First-principles data

2H-barium manganite (P6<sub>3</sub>/mmc, no. 194) by r²SCAN -> mean Mn spin moment together with the spin it induces in its surroundings 2.82 μB